r2SCAN meta-GGA gives palladium tetrafluoride [Fdd2] a hole Fröhlich coupling constant of 1.75 and an average ħω_LO of 67 meV.